Calculated properties

According to r²SCAN+rVV10 shifted to the HSE06 gap, C18H32N8O6PtS4 (space group P-1) has a static index of refraction (electronic only) of 1.98, an ε_inf of 3.94, a birefringence in the long-wavelength limit of 0.402, a birefringence Δn at 589 nm of 1.543, a lowest photon energy with direct absorption coefficient α_dir ≥ 1 μm⁻¹ of 2.00 eV and a calculated blueshift of the absorption onset from the bandgap of 0.01 eV.